DFT results

Crystal; Symmetry; Method; Result
Ti2CuIn intermetallic; I4/mmm, No. 139; r2SCAN meta-GGA; "energy above hull 37 meV/atom; cohesive energy 4.10 eV/atom; states at Fermi level 0.40 per eV per atom; unenhanced Sommerfeld coefficient 3.76 mJ/(mol K²); density 6.84 g/cm³"
V2MnRh9 intermetallic; P4/mmm, No. 123; r2SCAN meta-GGA; "energy above hull 0.0 meV/atom; cohesive energy 5.49 eV/atom; states at Fermi level 0.75 per eV per atom; unenhanced Sommerfeld coefficient 21.4 mJ/(mol K²); density 11.06 g/cm³"
Sr2La2Cu3FeO10; Pbam, No. 55; r2SCAN+U; "energy above hull 0.0 meV/atom; states at Fermi level 0.13 per eV per atom; unenhanced Sommerfeld coefficient 5.6 mJ/(mol K²); density 6.35 g/cm³"
Ba8Pd2Pt3 intermetallic; C2/m, No. 12; r2SCAN meta-GGA; "energy above hull 42 meV/atom; cohesive energy 3.84 eV/atom; states at Fermi level 0.40 per eV per atom; unenhanced Sommerfeld coefficient 12.2 mJ/(mol K²); density 5.96 g/cm³; formation energy with spin-orbit coupling -0.602 eV/atom"